r²SCAN run on Hf2TiNi3PdAs4 in Pm finished: per-atom electron population of the occupied Pd(4d) states = 9.1, occupied Pd 4d band centre relative to EF = -4.16 eV, per-atom electron population of the occupied As(4s) states = 1.6, occupied As 4s band centre relative to EF = -12.27 eV, per-atom electron population of the occupied As(4p) states = 3.8, occupied As 4p band centre relative to EF = -4.48 eV
r2SCAN+rVV10 run on glassy Ta2O5-Al2O3-GeO2 (37.4 mol% GeO2 and 21.1 mol% Al2O3, balance Ta2O5) (remark: a learned potential made the glass; this method failed its lab check; its conductivities tend to be low) finished: κAF at 300 K = 0.666 W/m·K, thermal diffusivity a (T = 300 K) = 0.308 mm²/s
r²SCAN run on Tl8Bi in I4/mmm, #139 finished: DOS(EF) = 0.44 per eV per atom
a dielectric-dependent hybrid + spin-orbit coupling run on β-Al0.5In0.25Ga1.25O3/β-AlIn0.25Ga0.75O3 heterostructure grown on β-Ga2O3(001) (remark: this method failed a lab check: barrier for holes) finished: valence band lineup (β-Al0.5In0.25Ga1.25O3 measured from β-AlIn0.25Ga0.75O3) = 0.199 eV
PET-OMat-S (machine-learned potential) run on Sr4RhAu in P4/mmm, #123, 1 + 1 superlattice finished: G_VRH = 9.63 GPa, E_Hill = 25.94 GPa, Poisson's ratio (Voigt–Reuss–Hill average) = 0.347, vL (polycrystal) = 2.844 km s⁻¹, transverse elastic wave velocity in the polycrystal = 1.375 km s⁻¹, Debye temperature from elastic constants = 140.2 K
vdW-DF3-opt1 run on B3N2P in I-4m2 finished: average volume per atom = 7.7 Å^3/atom
r²SCAN run on Mn3CrS6 in R-3, #148, at 300 K finished: median mean free path of heat carriers = 16 nm, median phonon group velocity (heat-carrying modes) = 2.8 km s⁻¹, thermal-conductivity-weighted median phonon lifetime = 5.4 ps
r2SCAN+rVV10 run on Ba2MgUS6 in P21/c, #14 finished: per-atom electron population of the occupied Ba(5p) states = 6.0, Ba 5p-band center vs. VBM (occupied states) = -11.98 eV, per-atom electron population of the occupied U(6d) states = 3.0, per-atom electron population of the occupied U(5f) states = 2.8, U 5f-band center vs. VBM (occupied states) = -1.29 eV, per-atom electron population of the occupied S(3p) states = 4.8
r²SCAN run on WFeIrRh in I-4m2, #119 (remark: without LO-TO splitting) finished: top zone-centre optical mode = 244 cm-1
r2SCAN shifted to the HSE06 gap run on AgZn2WO6 in P1, #1 finished: calculated blueshift of the absorption onset from the bandgap = 0.19 eV, energy at which direct absorption first reaches 10 per micrometre = 2.07 eV
r²SCAN run on Ti4Nb2Sn3C3 in C2/c, #15 finished: nearest-neighbour Ti–C distance = 2.13 angstrom, nearest-neighbour Nb–C distance = 2.15 angstrom, nearest-neighbour Ti–Sn distance = 2.95 angstrom
r²SCAN run on D022 titanium trialuminide in I4/mmm, #139, dilute Mg impurity (remark: it replaces Ti; with a chemical potential of -1.72 eV for the replaced atom) finished: enthalpy of solution from the pure element = 0.44 eV
r2SCAN+rVV10 run on Ba2YScS5 in Cmc21, #36 finished: me* = 0.54 m_0
r2SCAN with HSE06 band edges run on InAlN2 in Pmc21, #26, N vacancy defect (Vac(N)), site 2a at 0 0.19 0.59 (remark: further charges may be stable) finished: zero-phonon line for electron capture in charge state +2 = 2.13 eV, relaxation energy for electron capture in charge state +2 = 0.78 eV, average phonon energy for electron capture in charge state +2 = 39 meV, lower-bound Huang-Rhys factor for capture of an electron by the defect with charge +2 = 19.9, classical ΔEb for nonradiative electron capture at charge +2 = 0.59 eV, Eem (radiative e⁻ capture, initial charge +2) = 1.36 eV
r2SCAN+rVV10 run on Ta7S12 in C2/m, #12 finished: energy cost of exfoliation per unit area (ΔE_exf) = 25.8 meV Å⁻², energy of exfoliation = 39 meV atom⁻¹, exfoliation energy for a more favorable stacking order = 27.1 meV Å⁻², single-layer electronic density of states at the Fermi energy = 0.41 per eV per atom, monolayer work function = 6.04 eV
r2SCAN+U run on Zn2Fe3VO8 in C2/m finished: a-axis hole effective mass = 1.7 m_0, hole mass along the b-axis = 4.9 m_0
r²SCAN run on La8Pb5Ge in I-4, #82, partner: Mg(0001), face: (1 1 0) finished: work of adhesion Wad on Mg(0001) (r2SCAN) = 1.16 J/m^2, Wad/W_coh with Mg(0001) (r2SCAN) = 0.948
LDA run on PbZnTe2 in R3m, sheet, 3 layers finished: calculated direct band gap = 0.987 eV
r²SCAN run on Pd8Pt2Ag in C2/m, #12 finished: electronic density of states N(EF) with SO coupling = 1.43 per eV per atom
r²SCAN run on La5Mg4Ga4 in I4/m, #87 finished: average volume per atom = 26.7 Å^3/atom
r2SCAN+U shifted to the HSE06 gap run on manganese sesquioxide (Mn2O3) in C2/c, #15 finished: calculated blueshift of the absorption onset from the bandgap = 0.09 eV, energy at which direct absorption first reaches 10 per micrometre = 2.87 eV, coefficient of direct absorption for 589 nm light = 0.00 per μm, ideal solar conversion efficiency of a 0.5 micron thick PV cell without phonon-assisted absorption = 10.5 %
r²SCAN run on Y3ZnAl3Sn2 in P-62m, #189 finished: average volume per atom = 22.2 Å^3/atom
r²SCAN run on WMo2Ru3(11-20) surface in P-6m2, #187, 4.1 Å film finished: N(E) within ~0.2 eV of EF = 1.107 states/eV per atom
r2SCAN with HSE06 band edges run on schafarzikite-type MgSb2O4, H interstitial defect (H(i)), in the growth that favours it most finished: defect formation energy at the valence band maximum (q = +1) = -0.97 eV, defect formation energy at the valence band maximum (q = 0) = 1.93 eV, defect formation energy at the valence band maximum (q = -1) = 4.41 eV
r2SCAN+rVV10 run on amorphous C54Si28N18 at 2.683 g/cm³ (remark: a learned potential made the glass; the alloy has partly unmixed) finished: pressure P = -4.0 GPa
Boltzmann equation in PET-MAD, on a structure that the potential relaxed and DFT didn't run on NaCdSb in P63mc, temperature: 300 finished: direction-averaged lattice thermal conductivity at 300 K from the phonon BTE with a machine-learning interatomic potential = 1.67 W/m·K, largest principal value of the lattice thermal conductivity tensor at 300 K (machine learning interatomic potential, phonon BTE) = 1.78 W/m·K, MLIP-BTE phonon thermal conductivity at 300 K, minimised over all directions = 1.61 W/m·K, highest-to-lowest directional ratio of lattice thermal conductivity κl at 300 K obtained by solving the BTE with a machine learning potential (MLP) = 1.11, direction-averaged LTC in the isotopically pure limit at 300 K (MLP-based phonon BTE) = 1.67 W/m·K, avg. phonon linewidth/frequency (300 K, BTE, ML potential) = 3.35 %
r2SCAN with HSE06 band edges run on wolframite InTaO4 in P2/c, In on Ta's site (remark: further charges may be stable) finished: ε(−1/−2) − Ev = 1.80 eV, Ec − ε(−1/−2) = 3.50 eV
r²SCAN run on Cu15CdGa4 in P4/mmm finished: average volume per atom = 12.4 Å^3/atom
r2SCAN+rVV10 with HSE06 band edges run on Pbcn W2C(111) on Pm-3m Ca3SnO(110) (remark: this method failed a lab check: a barrier's change between two metals on one substrate) finished: n-type barrier height = 0.53 eV, p-type barrier height = -0.29 eV
r2SCAN + spin-orbit coupling run on Li7Ge2 in Cmmm (remark: The undoped crystal's own electrons and holes change the coefficient by 10 μV/K or more up to 10²¹ per cm³ at 300 K, up to 10²¹ at 600 K and up to 10²¹ at 900 K, and the second set's often at heavier doping and lower temperature too. Those values, of which some even have their sign reversed, hang on the overlap, and on giving electrons and holes the same relaxation time. r2SCAN can close a real gap. HSE06 gives these bands no gap) finished: equilibrium electron-hole pair density of the undoped crystal at 300 K = 1.5e+21 cm⁻³, equilibrium electron-hole pair density of the undoped crystal at 600 K = 1.5e+21 cm⁻³, equilibrium electron-hole pair density of the undoped crystal at 900 K = 1.5e+21 cm⁻³
r²SCAN run on ZrSnO4 in I-4m2, #119, at 600 K finished: 50% quantile of the κL-weighted phonon frequency distribution = 88 cm-1, 90% quantile of the κL-weighted phonon frequency distribution = 270 cm-1
r2SCAN+U run on K2Co3F8 in C2/m, #12 finished: energy above the convex hull = 54 meV atom⁻¹, density ρ = 3.39 g/cm^3